compound & space group & case & experiment & method & calculated maximum bandgap in the neighbourhood of the Fermi energy [eV] & calculated HOMO-LUMO gap [eV] \\
\hline
SrHfO3 & R-3c & neutral Hf-on-Sr antisite, 40-atom cell & undoped SrHfO3 (cubic perovskite, Pm-3m): band gap 6.1 eV & DD-r2SCANH & 4.237 & 2.720 \\
CsPS3 & Immm & Sb substituting for S (5-fold site), 1 in 18 & - & r2SCAN+rVV10 & 0.587 & 0.587 \\